Computed values

When 1T-SnSe2 is calculated with GGA-PBE, the cell volume is 91.11 Å³ and the number of formula units Z is 1.

We ran r²SCAN on hafnium selenide (Hf2Se) (P-3m1, trigonal) and found that its conventional cell volume is 62.91 Å³, its number of formula units Z is 1 and its volume per atom is 20.97 Å³.

We ran r2SCAN-L on Ca2ZnSi (Amm2) and found that its cell volume V (Z = 2) is 199.0 Å³ and its volume per atom is 24.88 Å³.

When potassium lithium thallium antimonide (KLiTlSb) (R3m, rhombohedral) is calculated with PBEsol+D3(BJ), the cell volume (hexagonal axes) is 349.1 Å³ and the number of formula units Z is 3.

We ran r²SCAN on cerium hafnium oxide (CeHf3O8) (Pm-3m, cubic) and found that its conventional cell volume is 135.4 Å³ and its number of atoms in the cell is 12.

When silver magnesium gallium sulfide (AgMg2GaS4) (I-42m, tetragonal) is calculated with r2SCAN+rVV10, the unit cell volume is 349.3 Å³, the number of atoms in the cell is 16 and the volume per atom is 21.83 Å³.

When KSbO3 (R-3) is calculated with HSE06+D3, the unit cell volume (hexagonal axes) is 446.1 Å³, the number of formula units Z is 6 and the volume per atom is 14.87 Å³.

When TaRe3S4Te4 (R3m, rhombohedral) is calculated with r²SCAN, the unit cell volume (hexagonal axes) is 804.4 Å³, the number of atoms in the cell is 36 and the volume per atom is 22.35 Å³.

We ran r²SCAN on the Ti-V-Ni compound TiVNi6 (Cmmm, orthorhombic) and found that its unit cell volume is 178.3 Å³, its number of atoms in the cell is 16 and its volume per atom is 11.15 Å³.

We ran r²SCAN on Tl2Si2O7 (C2/m) and found that its volume of the unit cell is 281.8 Å³ and its number of formula units Z is 2.

When alpha-Mn2O3 (Pbca, orthorhombic) is calculated with AM05, the volume of the conventional unit cell (80 atoms) is 827.2 Å³.

When cadmium tin selenide (Cd2SnSe4) (I-4, tetragonal) is calculated with GGA-PBEsol, the cell volume V is 387.8 Å³ and the number of atoms in the cell is 14.

We ran GGA-PBEsol on lithium copper fluoride (LiCuF2) (P4/mmm, tetragonal) and found that its cell volume V is 41.28 Å³ and its number of formula units Z is 1.

We ran r²SCAN on HgGa4P4Se (R3m, rhombohedral) and found that its unit cell volume (hexagonal axes, 30 atoms) is 650.4 Å³.

We ran GGA-PBEsol on lead zirconium titanium oxide (Pb2ZrTiO6) (Amm2, orthorhombic) and found that its cell volume (20 atoms) is 269.4 Å³ and its volume per atom is 13.47 Å³.

When Ag16Cd8RhSi7O32 (P1, triclinic) is calculated with r2SCANh, the unit cell volume (Z = 1) is 846.7 Å³.

When Sb4SiSe8 (F-43m, cubic) is calculated with SevenNet-0 (machine-learned potential), the unit cell volume (52 atoms) is 1556 Å³.

We ran r²SCAN on rubidium silver niobium oxide (RbAg3Nb4O12) (Pm, monoclinic) and found that its volume of the unit cell (20 atoms) is 254.4 Å³ and its volume per atom is 12.72 Å³.

We ran r²SCAN on strontium calcium lanthanum oxide (Sr2CaLaO4) (P2/m, monoclinic) and found that its unit cell volume is 130.4 Å³, its number of formula units Z is 1 and its volume per atom is 16.30 Å³.

We ran SevenNet-l3i5 (machine-learned potential) on In3Al2P2As3 (R3m, rhombohedral) and found that its unit-cell volume (hexagonal axes) is 775.8 Å³ and its number of formula units Z is 3.

When Hf6Al3CN2 (C2/m, monoclinic) is calculated with GGA-PBEsol, the unit-cell volume is 376.6 Å³, the number of formula units Z is 2 and the volume per atom is 15.69 Å³.

When Sc4TaN5 (P63/mmc) is calculated with r²SCAN, the unit cell volume is 221.2 Å³ and the number of formula units Z is 2.

We ran WC on VPd5 (Cmmm) and found that its conventional cell volume is 171.0 Å³, its number of formula units Z is 2 and its volume per atom is 14.25 Å³.

We ran GGA-PBE on the Nb-Ga compound Nb3Ga2 (P4/mbm, tetragonal) and found that its volume of the conventional unit cell (Z = 2) is 169.6 Å³ and its volume per atom is 16.96 Å³.